{"formula": "In2Al5P3Bi4", "sg": "R3m", "xc": "DFT (PBEsol)", "lowest zone-center optical phonon frequency (negative if imaginary) [cm^-1]": 15.82}
{"formula": "monoclinic SrCuInS₃", "sg": "P2₁/m, no. 11", "case": "electrons in the conduction band", "xc": "r2SCAN + spin-orbit coupling", "remark": "The undoped crystal's own electrons and holes change the coefficient by 10 μV/K or more up to 10¹⁸ per cm³ at 900 K, and the second set's often at heavier doping and lower temperature too. Those values hang on the gap, and on giving electrons and holes the same relaxation time. r2SCAN usually makes a gap too narrow. HSE06 gives these bands a gap of 1.67 eV", "peak τ-scaled power factor σS²/τ at 300 K under the constraint abs(S) ≥ 100 μV K⁻¹ [×10¹⁰ W/(m K² s)]": 3.8, "peak τ-scaled power factor σS²/τ at 600 K under the constraint abs(S) ≥ 100 μV K⁻¹ [×10¹⁰ W/(m K² s)]": 19}
{"formula": "orthorhombic Ta₃MoSnP₃", "sg": "Amm2, no. 38", "xc": "DFT (PBEsol)", "lowest zone-center optical phonon frequency (negative if imaginary) [cm^-1]": 64.83}
{"formula": "tetragonal Ni₂TaIn", "sg": "P4/mmm, no. 123", "xc": "r2SCAN meta-GGA", "reflectance trough wavelength [nm]": 660, "reflectance R(λ_dip) [%]": 42}
{"formula": "V3Rh3Pt2", "sg": "Pmmm", "xc": "r2SCAN meta-GGA", "modulus of rigidity (G) [GPa]": 136, "E [GPa]": 338, "negative ratio of transverse to axial strain": 0.25, "mass density [g/cm³]": 12.7, "K [GPa]": 221, "elastic anisotropy (universal index)": 0.56}
{"formula": "In5BiTe9", "sg": "Cm", "xc": "rev-vdW-DF2", "remark": "doubtful: this method may have relaxed the cell to another structure than the given one", "cell volume per atom [Å³/atom]": 31.6}
{"formula": "orthorhombic BaSr₂AlO", "sg": "Pmmm, no. 47", "case": "neutral V_Sr, 30-atom cell, from the pure elements", "xc": "SevenNet-l3i5 (machine-learned potential)", "energy of formation [eV]": 0.88}
{"formula": "trigonal RbPbScBr₆", "sg": "P3̄1c, no. 163", "xc": "r2SCAN+rVV10", "E_above_hull [meV/atom]": 41, "cohesive energy E_c [eV/atom]": 3.54, "mass density [g/cm³]": 4.09, "heat of formation with spin-orbit effects included [eV/atom]": -1.615}
{"formula": "dhcp Au", "xc": "r2SCAN meta-GGA", "lightness (L*)": 81, "a* coordinate in CIELAB color space": 16, "colour coordinate b*": 7, "chroma (C*_ab)": 17}
{"formula": "monoclinic BaCaVO(PO₄)₂", "sg": "P2₁/c, no. 14", "xc": "r2SCAN+U", "distance between the nearest phosphorus and oxygen atoms [Å]": 1.51, "distance between the nearest vanadium and oxygen atoms [Å]": 1.61, "distance between the nearest calcium and oxygen atoms [Å]": 2.31, "distance between the nearest barium and oxygen atoms [Å]": 2.65}
{"formula": "orthorhombic Cu₂GeS₃", "sg": "Fdd2, no. 43", "xc": "r2SCAN meta-GGA", "band gap pressure coefficient [meV/GPa]": 47.8, "calculated V(dE_g/dV) [eV]": -3.93, "calculated volume deformation potential of the minimum direct band gap [eV]": -3.93, "K [GPa]": 82.2}
{"formula": "La3Rh4Ge4", "sg": "Immm", "xc": "BEEF-vdW", "cell volume per atom [Å³/atom]": 21.0}
{"formula": "hexagonal LiSmGe", "sg": "P6̄2m, no. 189", "xc": "r2SCAN + spin-orbit coupling", "remark": "The undoped crystal's own electrons and holes change the coefficient by 10 μV/K or more up to 10²⁰ per cm³ at 300 K, up to 10²⁰ at 600 K and up to 10²¹ at 900 K, and the second set's often at heavier doping and lower temperature too. Those values, of which some even have their sign reversed, hang on the overlap, and on giving electrons and holes the same relaxation time. r2SCAN can close a real gap. In the DFT code and without spin-orbit coupling, HSE06 gives these bands no gap", "undoped thermopower at 300 K with ∇T along a [uV/K]": -19, "undoped thermopower at 600 K with ∇T along a [uV/K]": -4, "undoped thermopower at 900 K with ∇T along a [uV/K]": 9, "thermopower S (undoped, c direction, 300 K) [uV/K]": -73, "thermopower S (undoped, c direction, 600 K) [uV/K]": -62, "thermopower S (undoped, c direction, 900 K) [uV/K]": -47}
{"formula": "hexagonal Hf₃Ta₃FeGa₂", "sg": "P6̄2m, no. 189", "xc": "r2SCAN + spin-orbit coupling", "Fe orbital moment for magnetization along the a axis [μB]": 0.021}
{"formula": "rhombohedral ordered W₀.₈₇₅Mo₀.₁₂₅", "sg": "R3̄m, no. 166", "xc": "r2SCAN+DMFT at 600 K with a fixed double counting", "magnetic-ion PDOS normalized to the total DOS at the poorer DMFT gap edge (0 when the gap is absent or determined by a wide band) [%]": 0.00}
{"formula": "triclinic PtC₈H₁₂S₄", "sg": "P1̄, no. 2", "xc": "HSE06 hybrid DFT", "calculated smallest direct gap [eV]": 0.67, "calculated band gap including spin-orbit coupling [eV]": 0.69, "calculated minimum direct band gap with spin-orbit coupling [eV]": 0.69}
{"formula": "hexagonal ScAgGe", "sg": "P6̄2m, no. 189", "case": "electrons in the conduction band", "xc": "r2SCAN + spin-orbit coupling", "remark": "The undoped crystal's own electrons and holes change the coefficient by 10 μV/K or more up to 10²¹ per cm³ at 300 K, up to 10²¹ at 600 K and up to 10²¹ at 900 K, and the second set's often at heavier doping and lower temperature too. Those values, of which some even have their sign reversed, hang on the overlap, and on giving electrons and holes the same relaxation time. r2SCAN can close a real gap. HSE06 gives these bands no gap", "Seebeck coefficient at 600 K and a carrier concentration of 1e+18 cm⁻³ [uV/K]": -3, "Seebeck coefficient at 600 K and a carrier concentration of 1e+19 cm⁻³ [uV/K]": -3, "Seebeck coefficient at 600 K and a carrier concentration of 1e+20 cm⁻³ [uV/K]": -7, "Seebeck coefficient at 600 K and a carrier concentration of 1e+21 cm⁻³ [uV/K]": -24}
{"formula": "Sr2RuH6", "sg": "Fm-3m", "case": "holes", "xc": "r2SCAN + spin-orbit coupling", "remark": "The holes are so heavy that they may hop rather than move in bands, which the calculation assumes", "highest power factor normalised by the relaxation time at 300 K [×10¹⁰ W/(m K² s)]": 3.5, "highest power factor normalised by the relaxation time at 600 K [×10¹⁰ W/(m K² s)]": 4.6, "highest power factor normalised by the relaxation time at 900 K [×10¹⁰ W/(m K² s)]": 6.0}
{"formula": "monoclinic TaN₂", "sg": "C2/m, no. 12", "xc": "r2SCAN meta-GGA", "formation energy from the elements [eV/atom]": -1.04}
{"formula": "cubic WCr₂Al", "sg": "Fm3̄m, no. 225", "xc": "r2SCAN meta-GGA", "bare conduction-electron plasma energy E_p [eV]": 1.73, "first (lowest) plasmon energy [eV]": 21.79, "solar absorptance of an opaque sample [%]": 48, "fraction of daylight transmitted by a 10-nm-thick film [%]": 19, "avg. Im ε_inter for λ from 800 to 2500 nm": 24}
{"formula": "RbFe2I8", "sg": "C2/m", "xc": "HSE06 hybrid DFT", "calculated single-layer band gap [eV]": 1.36}
{"formula": "trigonal PbAs₂O₆", "sg": "P3̄1m, no. 162", "xc": "AFQMC on cohesion (with the RPA's size correction)", "E_coh (AFQMC) [eV/atom]": 4.335, "correlation fraction of the cohesive energy (E_coh^corr/E_coh) [%]": 58}
{"formula": "diamond-cubic Si", "case": "interstitial titanium diffusion, q = 0, unpaired electrons: 2", "xc": "HSE06 hybrid DFT", "3D migration barrier [eV]": 1.80}
{"formula": "orthorhombic PtSiS", "sg": "Pca2₁, no. 29", "xc": "r2SCAN meta-GGA", "elastic constant C44 [GPa]": 71.4, "elastic constant C55 [GPa]": 73.7, "elastic constant C66 [GPa]": 75.1}
{"formula": "monoclinic SrScO(AsO₄)", "sg": "C2/c, no. 15", "xc": "r2SCAN meta-GGA", "mean phonon frequency ⟨ω⟩ for Sr atoms [cm^-1]": 130, "mean phonon frequency ⟨ω⟩ for Sc atoms [cm^-1]": 274, "mean phonon frequency ⟨ω⟩ for As atoms [cm^-1]": 331, "mean phonon frequency ⟨ω⟩ for O atoms [cm^-1]": 440}
{"formula": "orthorhombic Rb₂RhS₂", "sg": "Immm, no. 71", "xc": "r2SCAN+rVV10", "E_above_hull [meV/atom]": 19, "cohesive energy E_c [eV/atom]": 3.69, "mass density [g/cm³]": 4.36}
{"formula": "tetragonal CaMn₄Al₈", "sg": "I4/mmm, no. 139", "case": "(100) facet", "xc": "r2SCAN meta-GGA", "surface energy per unit area [J/m2]": 1.34}
{"formula": "HgP2", "sg": "P43212", "case": "Sb substituting for P (next to 2 P), 1 in 32", "xc": "PET-MAD-S 1.6+D3(BJ) (machine-learned potential)", "substitution energy [eV]": 0.60}
{"formula": "Fm-3m LaS(100) on P-6m2 InSe(0001)", "xc": "r2SCAN+rVV10", "remark": "this method failed a lab check: work of separation", "interface separation energy [J/m2]": 0.852}
{"formula": "Ge2BiSb3Te8", "sg": "Pm", "xc": "rev-vdW-DF2", "cell volume per atom [Å³/atom]": 31.6}
{"formula": "tetragonal LaOF", "case": "O_F", "xc": "r2SCAN with HSE06 band edges", "remark": "further charges may be stable", "ZPL position for electron capture by a center of charge 0 [eV]": 4.96, "lattice relaxation energy for electron capture by the 0 charge state [eV]": 1.28, "average phonon energy ⟨ħω⟩ for electron trapping at a defect of charge 0 [meV]": 38, "lower bound to the Huang-Rhys S factor for electron capture at a centre in charge state 0": 33.6, "classical electron capture barrier for charge state 0 [eV]": 2.66, "vertical emission energy for radiative electron capture by the 0 state [eV]": 3.68}
{"formula": "tetragonal NaCuSeF", "sg": "P4/nmm, no. 129", "xc": "r2SCAN+rVV10", "mass density [g/cm³]": 4.50, "E_hull (compound itself excluded from the hull) [meV/atom]": 210, "cohesive energy E_c [eV/atom]": 3.59, "density of states at the Fermi level [per eV per atom]": 0.51}